First-principles data

fluorite-type PtSn2, (331) surface plane
functional: r2SCAN
E_vac − EF: 4.42 eV

Hf2Co3Ge, film with its surfaces parallel to the (10-10) planes, around 9 Å in thickness, indices relative to the ordered structure's axes, outermost Co exchanged for Mn
functional: HISS
remark: doubtful
E_vac − EF: 4.16 eV

Y5Ge6 (Cmmm), (001) surface, ending in Y2Ge4 over Y3Ge2
functional: r2SCAN
E_vac − EF: 3.97 eV

Zn2SnSiAs4 (I-4, #82), (101) surface plane, terminated by a half-occupied layer of Zn, with As beneath
functional: r2SCAN
E_vac − EF: 4.83 eV

ordered Na0.5Li1.5Ge (Pnma, #62), (101) surface plane, Li-terminated, with Ge beneath
functional: r2SCAN
E_vac − EF: 2.90 eV

RhSn4 (P4/nbm), (100) surface, 12.6 Å film
functional: HSE12
E_vac − EF: 4.28 eV

Zr3O (P6_322, #182), (11-21) surface plane, terminated by a half-occupied layer of O, with 3 Zr beneath
functional: r2SCAN
E_vac − EF: 3.66 eV

Ca4ZnGa3 (Pmm2, #25), (100) surface plane, Ca2Ga2-terminated, with Ca2ZnGa beneath
functional: r2SCAN
E_vac − EF: 2.67 eV